- Pd2AuSb (Fm-3m): r2SCAN interband contribution to ε2 at 3 eV 10, interband contribution to ε2 at 5 eV 8.1
- AgPdSr2N (P4/mmm): r2SCAN interband contribution to ε2 at 3 eV 8.2, interband contribution to ε2 at 5 eV 2.5
- La10Ge3P3 (P-62m): r2SCAN interband contribution to ε2 at 3 eV 12, interband contribution to ε2 at 5 eV 8.3
- NpPtRb2O6 (I4/mmm): r2SCAN interband contribution to ε2 at 3 eV 2.0, interband contribution to ε2 at 5 eV 2.6
- Mg15La (P-6m2): r2SCAN interband contribution to ε2 at 0.5 eV 161, interband contribution to ε2 at 0.75 eV 119, interband contribution to ε2 at 1 eV 76, interband contribution to ε2 at 1.25 eV 47, interband contribution to ε2 at 1.5 eV 32, interband contribution to ε2 at 2 eV 15
- ZnFeV (I4mm): r2SCAN interband contribution to ε2 at 0.5 eV 5.8, interband contribution to ε2 at 0.75 eV 22, interband contribution to ε2 at 1 eV 32, interband contribution to ε2 at 1.25 eV 28, interband contribution to ε2 at 1.5 eV 30, interband contribution to ε2 at 2 eV 28
- InCuPd4 (C2/m): r2SCAN interband contribution to ε2 at 0.5 eV 40, interband contribution to ε2 at 0.75 eV 28, interband contribution to ε2 at 1 eV 26, interband contribution to ε2 at 1.25 eV 22, interband contribution to ε2 at 1.5 eV 19, interband contribution to ε2 at 2 eV 15
- SnPt5 (R32): r2SCAN interband contribution to ε2 at 3 eV 12, interband contribution to ε2 at 5 eV 6.9
- Ca3Zn8 (Immm): r2SCAN interband contribution to ε2 at 3 eV 4.2, interband contribution to ε2 at 5 eV 4.5
- In2ZrSc (P4/mmm): r2SCAN interband contribution to ε2 at 0.5 eV 33, interband contribution to ε2 at 0.75 eV 28, interband contribution to ε2 at 1 eV 16, interband contribution to ε2 at 1.25 eV 15, interband contribution to ε2 at 1.5 eV 16, interband contribution to ε2 at 2 eV 17
- IrPd2Zn5 (I4/mmm): r2SCAN interband contribution to ε2 at 0.5 eV 72, interband contribution to ε2 at 0.75 eV 60, interband contribution to ε2 at 1 eV 32, interband contribution to ε2 at 1.25 eV 25, interband contribution to ε2 at 1.5 eV 28, interband contribution to ε2 at 2 eV 14
- Cu2PSe4 (I-42m): r2SCAN interband contribution to ε2 at 0.5 eV 13, interband contribution to ε2 at 0.75 eV 3.5, interband contribution to ε2 at 1 eV 4.9, interband contribution to ε2 at 1.25 eV 2.2, interband contribution to ε2 at 1.5 eV 1.5, interband contribution to ε2 at 2 eV 3.5